{"formula": "Ba2Au3Sn4As", "sg": "P-4m2", "case": "neutral As antisite on the Sn site (AsSn) (site 3 of 3), 30-atom host supercell, chemical potentials taken from the elemental phases", "xc": "LDA", "remark": "doubtful: it includes the strain energy of another functional's geometry", "defect formation enthalpy ΔHf [eV]": 0.41}
{"formula": "Mo4SSe2Te5", "sg": "Cm", "case": "neutral Mo vacancy (VMo) (site 1 of 4), 24-atom host supercell, chemical potentials taken from the elemental phases", "xc": "LDA", "remark": "doubtful: it includes the strain energy of another functional's geometry", "defect formation enthalpy ΔHf [eV]": 3.35}
{"formula": "NaCuTe", "sg": "P63/mmc", "case": "neutral Cu vacancy, Cu-rich", "xc": "r2SCAN+rVV10", "defect formation enthalpy ΔHf [eV]": -0.44}
{"formula": "ordered Zr0.125Ti0.875N", "sg": "Cmmm", "case": "neutral Ti vacancy (VTi) (site 2 of 4), 32-atom host supercell, chemical potentials taken from the elemental phases", "xc": "PBEsol", "defect formation enthalpy ΔHf [eV]": 4.23}
{"formula": "InO", "sg": "I4/mmm", "case": "neutral O vacancy, O-rich", "xc": "r²SCAN", "defect formation enthalpy ΔHf [eV]": 4.39}
{"formula": "Zr4NiP", "sg": "P4/mcc", "case": "neutral Zr vacancy, Zr-rich", "xc": "r²SCAN", "defect formation enthalpy ΔHf [eV]": 3.26}
{"formula": "Ca2Zn3GaGe4", "sg": "P-4m2", "case": "neutral interstitial C (C_i), 30-atom host supercell, chemical potentials taken from the elemental phases", "xc": "r²SCAN", "defect formation enthalpy ΔHf [eV]": 2.51}
{"formula": "kesterite Cu2ZnSnSe4", "sg": "I-4", "case": "neutral Se vacancy (VSe), Se-rich", "xc": "r²SCAN", "defect formation enthalpy ΔHf [eV]": 1.97}
{"formula": "Sc3Ir2Co", "sg": "P-3m1", "case": "neutral Ir vacancy (VIr) (site 1 of 3), 36-atom host supercell, chemical potentials taken from the elemental phases", "xc": "r2SCAN+rVV10", "remark": "doubtful: it includes the strain energy of another functional's geometry", "defect formation enthalpy ΔHf [eV]": 3.61}
{"formula": "CaMnNiP2", "sg": "I-4m2", "case": "neutral Ca vacancy (VCa), 25-atom host supercell, chemical potentials taken from the elemental phases", "xc": "PBEsol", "defect formation enthalpy ΔHf [eV]": 2.89}
{"formula": "Ti2CrRh", "sg": "P4/mmm", "case": "neutral Ti antisite on the Cr site (TiCr), 32-atom host supercell, chemical potentials taken from the elemental phases", "xc": "r²SCAN", "defect formation enthalpy ΔHf [eV]": 0.02}
{"formula": "MgYSn2", "sg": "I-42m", "case": "neutral Y antisite on the Mg site (YMg), 32-atom host supercell, chemical potentials taken from the elemental phases", "xc": "r²SCAN", "defect formation enthalpy ΔHf [eV]": -0.82}
{"formula": "Zr3Ni4Sb2As2", "sg": "Fmm2", "case": "neutral As antisite on the Ni site (AsNi), 33-atom host supercell, chemical potentials taken from the elemental phases", "xc": "HSE06", "remark": "doubtful: it includes the strain energy of another functional's geometry", "defect formation enthalpy ΔHf [eV]": 2.12}
{"formula": "Li2TlMnBr6", "sg": "P-1", "case": "neutral interstitial Li (Li_i), 30-atom host supercell, chemical potentials taken from the elemental phases", "xc": "WC", "remark": "doubtful: it includes the strain energy of another functional's geometry", "defect formation enthalpy ΔHf [eV]": -2.37}
{"formula": "Ag6Al", "sg": "R-3", "case": "neutral Ag vacancy (VAg), 28-atom supercell, Al-rich conditions", "xc": "HSE06", "remark": "doubtful: it includes the strain energy of another functional's geometry", "defect formation enthalpy ΔHf [eV]": 0.69}
{"formula": "CaCu6As2", "sg": "P4/mmm", "case": "neutral Cu vacancy (VCu) (14-fold site), 36-atom host supercell, chemical potentials taken from the elemental phases", "xc": "MACE-MPA-0 (machine-learned potential)", "defect formation enthalpy ΔHf [eV]": 0.93}